Calculated properties

Pt(111) (Fm-3m)/AgCoO2(0001) (P63/mmc) interface by r²SCAN+rVV10 => shortest distance across the interface 2.69 Å, interface dipole 1.81 eV
Ce(001) on a LaScO3(100) (orthorhombic perovskite type) substrate by r²SCAN+rVV10 with HSE06 band edges => Schottky barrier height for electrons 1.27 eV